First-principles data

[DFT (PBEsol)] trigonal V2Cr4C3N3 (#156): density of states within about 0.4 eV of the Fermi energy = 0.397 states/eV per atom, Voigt–Reuss–Hill shear modulus = 252.3 GPa, E_VRH = 615.0 GPa, second-order elastic constant C11 = 639.3 GPa, second-order elastic constant C12 = 211.3 GPa, second-order elastic constant C13 = 178.7 GPa
[r2SCAN meta-GGA] monoclinic CaCuSbSe3 (#11): energy above the ground-state hull = 84 meV/atom, cohesive energy = 3.54 eV/atom, ρ = 5.26 g/cm3, E_form (SOC) = -0.851 eV/atom
[r2SCAN+rVV10] CsHgZnCl5 (C2/c): principal component of the electric field gradient at the cesium site = 4.86 ×10²¹ V/m², asymmetry parameter η of the Cs EFG tensor = 0.21, magnitude of C_Q(Cs) = 0.403 MHz, maximum cesium nuclear quadrupole resonance (NQR) frequency = 0.086 MHz, principal component of the electric field gradient at the zinc site = -1.18 ×10²¹ V/m², asymmetry parameter η of the Zn EFG tensor = 0.62
[r2SCAN meta-GGA] orthorhombic Cu2CdPbS2Se2 (#42): lowest ω_opt(Γ) (< 0 if imaginary) = 53.52 cm⁻¹
[r2SCAN+U+rVV10] monoclinic BaCrCl4 (#12): calculated smallest direct gap = 2.71 eV
[HSE06 fit to orders, Monte Carlo] knebelite (MnFeSiO4), couplings: orders-hse06, transition: Néel, kelvin: 300 (remark: classical, and 64 K with the quantum factor): T_N from exchange constants fitted to HSE06 energies of spin configurations = 45 K
[r2SCAN meta-GGA] orthorhombic Na5CuO2(OH)2 (#62): energy above the ground-state hull = 0.0 meV/atom, cohesive energy = 3.45 eV/atom, ρ = 2.60 g/cm3
[r2SCAN meta-GGA] cubic CeIr2 (#227): ω_p = 2.81 eV, root-mean-square Fermi velocity = 2.04 ×10⁵ m/s, product of resistivity and mean free path = 13.8 ×10⁻¹⁶ Ω m², transport spin polarization = -9 %
[r2SCAN meta-GGA] orthorhombic HfRhSi (#62): principal component of the electric field gradient at the silicon site = 0.41 ×10²¹ V/m², asymmetry parameter η of the Si EFG tensor = 0.77
[DFT (PBEsol)] tetragonal Fe3Co3Ni (#107) (remark: without LO-TO splitting): highest Γ-point phonon frequency = 317 cm⁻¹
[r2SCAN meta-GGA] monoclinic Li5NbO5 (#15): calculated smallest direct gap = 4.52 eV
[r2SCAN meta-GGA] monoclinic DyTiO3Cl (#12) (remark: without LO-TO splitting): highest Γ-point phonon frequency = 767 cm⁻¹
[r2SCAN+rVV10] tetragonal CuGe2Se4 (#111): ω_p = 3.41 eV, root-mean-square Fermi velocity = 5.59 ×10⁵ m/s, product of resistivity and mean free path = 24.6 ×10⁻¹⁶ Ω m², smallest principal plasma frequency = 2.56 eV, maximum plasma energy ħω_p = 3.76 eV, ρ_0λ along the best axis = 21.3 ×10⁻¹⁶ Ω m²
[r2SCAN meta-GGA] orthorhombic Ge3As4 (#62), temperature: 300: LTC in the direction of easiest heat flow at 300 K from the phonon Boltzmann equation at the r2SCAN level = 26.14 W m-1 K-1, direction-averaged phonon thermal conductivity of the isotopically pure crystal at 300 K from the Boltzmann transport equation with r2SCAN = 11.69 W m-1 K-1, four-phonon (4ph) share of scattering among the phonons responsible for heat transport at 300 K from the Peierls–Boltzmann equation in r2SCAN = 6.7 %, mean free path above which phonons carry half of the heat at 300 K (Boltzmann transport, r²SCAN) = 95.2 nm, κ_ph,a (300 K, r2SCAN BTE) = 1.98 W m-1 K-1, component of the lattice thermal conductivity tensor along b at 300 K (DFT-r2SCAN, BTE) = 5.37 W m-1 K-1
[r2SCAN+rVV10 with HSE06 band edges] film of F-43m LiAlGe(110) on F-43m InP(110): hole barrier from LiAlGe into InP = 1.30 eV, electron barrier from InP into LiAlGe = 0.243 eV
[r2SCAN+rVV10] Rb2TlAs2Cl9 (P-3m1): enthalpy of formation = -1.38 eV/atom
[r2SCAN+rVV10] BaCa3Ni2 (C2/m): bulk modulus B = 19 GPa
[r2SCAN + SOC] YAg(CO3)2 (C2/c), electrons: S at carrier concentration 1e+18 cm⁻³ and T = 300 K = -471 μV K⁻¹, S at carrier concentration 1e+19 cm⁻³ and T = 300 K = -276 μV K⁻¹, S at carrier concentration 1e+20 cm⁻³ and T = 300 K = -108 μV K⁻¹, S at carrier concentration 1e+21 cm⁻³ and T = 300 K = -27 μV K⁻¹
[r2SCAN meta-GGA] monoclinic Be2HgZnTeSe3 (#8), (001)-plane biaxial strain: -1.6%: d_max from Be to its first coordination shell = 2.522 Å, strain perpendicular to the (001) plane = 1.448 %
[Boltzmann equation in r2SCAN, with Cd's mass set to 200.6] tetragonal MgCdSi2P4 (#82), temperature: 300, mass of: Cd, mass: 200.6: off-diagonal share of the phonon thermal conductivity at 300 K from r2SCAN Boltzmann transport with one atomic species assigned a different mass = 0.86 %, four-phonon contribution to the total scattering rate of heat-carrying phonons at 300 K with one element's mass modified (BTE, r2SCAN) = 7.7 %, Λ_50 at 300 K (phonon BTE, r2SCAN, mass of one element changed) = 376.1 nm, κ_ph,a (300 K, r2SCAN BTE, modified mass for one atomic species) = 12.22 W m-1 K-1, κ_l,b (300 K, BTE, r2SCAN, mass substitution on one element) = 12.22 W m-1 K-1, κ_L along c at 300 K (r2SCAN BTE, mass of one atomic species changed) = 10.92 W m-1 K-1
[DFT (PBEsol)] trigonal NbTa3Co7Cu (#156): volume = 12.3 Å^3/atom
[r2SCAN+rVV10] I-42d SiO2(101) deposited on I41/amd ZrSiO4(110): minimum distance across the interface d_min = 1.66 Å
[DFT (PBEsol)] tetragonal Cs2KMoBrF5 (#107), (001)-plane biaxial strain: -1.5%: calculated VBM–CBM gap = 1.55 eV
[r2SCAN meta-GGA] orthorhombic Hf2MoZn2 (#65): nearest-neighbour spacing d(Zn–Zn) = 2.38 Å, nearest-neighbour bond length d(Hf–Zn) = 2.81 Å, nearest-neighbour bond length d(Mo–Zn) = 2.83 Å